{"formula": "CrSnS3", "sg": "P2_1/m, monoclinic", "xc": "r2SCAN+rVV10", "field gradient Vzz (Cr) [×10²¹ V/m²]": 0.56, "field gradient's asymmetry (Cr)": 0.69, "quadrupole coupling size (Cr) [MHz]": 2.04, "highest NQR line (Cr) [MHz]": 1.10, "field gradient Vzz (Sn) [×10²¹ V/m²]": -5.80, "field gradient's asymmetry (Sn)": 0.60}
{"formula": "LiPbPO4", "sg": "Pna21", "xc": "r2SCAN meta-GGA", "energy of formation [eV per atom]": -2.27}
{"formula": "Sc3CuO", "sg": "Cmcm, orthorhombic", "xc": "SOGGA", "theoretical band gap [eV]": 0.00}
{"formula": "LiScSiO4", "sg": "Pnma, orthorhombic", "xc": "r2SCAN meta-GGA", "remark": "without LO-TO splitting", "top optical phonon [cm⁻¹]": 1056}
{"formula": "Mg2Ni6B", "sg": "Fm-3m, cubic", "xc": "r2SCAN + SOC", "orbital moments (spins along a, Ni) [μB]": 0.008}
{"formula": "AgSnGe2Se4", "sg": "Fmm2, orthorhombic", "xc": "r2SCAN meta-GGA", "states at the Fermi level per eV per atom of its element (Ag 4d)": 0.21, "states at the Fermi level per eV per atom of its element (Sn 5s)": 0.33, "states at the Fermi level per eV per atom of its element (Sn 5p)": 0.14, "states at the Fermi level per eV per atom of its element (Ge 4s)": 0.060, "states at the Fermi level per eV per atom of its element (Ge 4p)": 0.084, "states at the Fermi level per eV per atom of its element (Se 4p)": 0.36}
{"formula": "SrSb2", "sg": "P2_1/m, monoclinic", "case": "mobile electrons", "xc": "r2SCAN + SOC", "remark": "The undoped crystal's own electrons and holes change the coefficient by 10 μV/K or more up to 10¹⁹ per cm³ at 300 K, up to 10²⁰ at 600 K and up to 10²⁰ at 900 K, and the second set's often at heavier doping and lower temperature too. Those values hang on the gap, and on giving electrons and holes the same relaxation time. r2SCAN usually makes a gap too narrow. HSE06 gives these bands a gap of 0.07 eV", "highest power factor over relaxation time (300 K) [×10¹⁰ W/(m K² s)]": 31, "highest power factor over relaxation time (600 K) [×10¹⁰ W/(m K² s)]": 77, "highest power factor over relaxation time (900 K) [×10¹⁰ W/(m K² s)]": 110}
{"formula": "SrGeTeO6", "sg": "P-31c", "xc": "r2SCAN meta-GGA", "electron Frohlich coupling": 2.19, "electron polaron binding [meV]": 134, "electron polaron mass [m_e]": 0.74, "mean longitudinal polar phonon [meV]": 60}